DFT results

In2MnKCl5 in Cmc21 was studied in r2SCAN+U+rVV10, where its occupation n_5p per In atom equals 0.8, its occupation n_3p per Cl atom equals 5.6 and its normalized first moment of the occupied Cl 3p projected density of states about the VBM equals -2.96 eV.
Ba2CaB2O6 in R-3m was studied in DFT (r2SCAN), where its occupation n_5p per Ba atom equals 5.9, its normalized first moment of the occupied Ba 5p projected density of states about the VBM equals -10.96 eV, its occupation n_2p per B atom equals 1.1, its normalized first moment of the occupied B 2p projected density of states about the VBM equals -4.01 eV, its occupation n_2p per O atom equals 5.2 and its normalized first moment of the occupied O 2p projected density of states about the VBM equals -2.34 eV.
Within DFT (r2SCAN), Al6ZnNi5 in Cmmm is found to have an occupation n_3d per Ni atom of 9.0, an occupied Ni 3d band center relative to the Fermi level of -2.44 eV, an occupation n_3d per Zn atom of 9.9, an occupied Zn 3d band center relative to the Fermi level of -8.61 eV, an occupation n_3p per Al atom of 2.5 and an occupied Al 3p band center relative to the Fermi level of -4.68 eV.
K3SiTe3 in C2/m was studied in r2SCAN+rVV10, where its occupation n_3p per K atom equals 6.0, its normalized first moment of the occupied K 3p projected density of states about the VBM equals -13.84 eV, its occupation n_3p per Si atom equals 2.5, its occupation n_5s per Te atom equals 1.8, its normalized first moment of the occupied Te 5s projected density of states about the VBM equals -10.06 eV and its occupation n_5p per Te atom equals 4.9.
OsSmSi3 in I4mm was studied in DFT (r2SCAN), where its occupation n_5d per Sm atom equals 2.3, its occupied Sm 5d band center relative to the Fermi level equals -3.03 eV, its occupation n_5d per Os atom equals 7.3, its occupied Os 5d band center relative to the Fermi level equals -3.05 eV, its occupation n_3p per Si atom equals 2.7 and its occupied Si 3p band center relative to the Fermi level equals -3.92 eV.
Ga4ZnPt3Y2 in P-4m2 was studied in DFT (r2SCAN), where its occupation n_4s per Ga atom equals 1.2, its occupied Ga 4s band center relative to the Fermi level equals -7.06 eV, its occupation n_4p per Ga atom equals 2.4 and its occupied Ga 4p band center relative to the Fermi level equals -3.38 eV.
Within r2SCAN+U, CoRb2O4 in Pnma is found to have an occupation n_4p per Rb atom of 6.0, a normalized first moment of the occupied Rb 4p projected density of states about the VBM of -9.47 eV, an occupation n_3d per Co atom of 6.7, a normalized first moment of the occupied Co 3d projected density of states about the VBM of -5.25 eV, an occupation n_2p per O atom of 4.8 and a normalized first moment of the occupied O 2p projected density of states about the VBM of -2.76 eV.
Within DFT (r2SCAN), MoW2Ta8 in C2/m is found to have an occupation n_5d per Ta atom of 4.0, an occupied Ta 5d band center relative to the Fermi level of -1.93 eV, an occupation n_5d per W atom of 5.0, an occupied W 5d band center relative to the Fermi level of -1.99 eV, an occupation n_4d per Mo atom of 5.4 and an occupied Mo 4d band center relative to the Fermi level of -1.90 eV.
C6H18Cl2N2O2Zn in P21 was studied in r2SCAN+rVV10, where its occupation n_2p per C atom equals 3.1, its normalized first moment of the occupied C 2p projected density of states about the VBM equals -4.90 eV, its occupation n_2p per O atom equals 4.8, its normalized first moment of the occupied O 2p projected density of states about the VBM equals -1.83 eV, its occupation n_3p per Cl atom equals 5.7 and its normalized first moment of the occupied Cl 3p projected density of states about the VBM equals -1.19 eV.
Within DFT (r2SCAN), RuIrO4 in I41md is found to have an occupation n_4d per Ru atom of 6.0, an occupied Ru 4d band center relative to the Fermi level of -3.26 eV, an occupation n_5d per Ir atom of 6.7, an occupied Ir 5d band center relative to the Fermi level of -3.72 eV, an occupation n_2p per O atom of 4.8 and an occupied O 2p band center relative to the Fermi level of -5.25 eV.
InRhSc in Cmcm was studied in DFT (r2SCAN), where its occupation n_5p per In atom equals 2.3 and its occupied In 5p band center relative to the Fermi level equals -2.76 eV.
Within DFT (r2SCAN), IrCrCe2P2O2 in P-4m2 is found to have an occupation n_5d per Ce atom of 1.6, an occupied Ce 5d band center relative to the Fermi level of -4.67 eV, an occupation n_4f per Ce atom of 1.1, an occupied Ce 4f band center relative to the Fermi level of -1.19 eV, an occupation n_3d per Cr atom of 5.1 and an occupied Cr 3d band center relative to the Fermi level of -2.51 eV.
Within r2SCAN+rVV10, C4H7N5O in P-1 is found to have an occupation n_2p per N atom of 3.7 and a normalized first moment of the occupied N 2p projected density of states about the VBM of -5.29 eV.
Within r2SCAN+rVV10, C2H8AgAsF6N2 in Pnma is found to have an occupation n_2p per F atom of 5.4 and a normalized first moment of the occupied F 2p projected density of states about the VBM of -5.38 eV.
Within DFT (r2SCAN), In2Ti6H in Fm-3m is found to have an occupation n_1s per H atom of 1.2 and an occupied H 1s band center relative to the Fermi level of -6.71 eV.
C10H10Br2Cl4CuN2 in P-1 was studied in r2SCAN+rVV10, where its occupation n_2p per C atom equals 2.6, its normalized first moment of the occupied C 2p projected density of states about the VBM equals -5.48 eV, its occupation n_4p per Br atom equals 4.9, its normalized first moment of the occupied Br 4p projected density of states about the VBM equals -2.59 eV, its occupation n_3p per Cl atom equals 5.6 and its normalized first moment of the occupied Cl 3p projected density of states about the VBM equals -1.66 eV.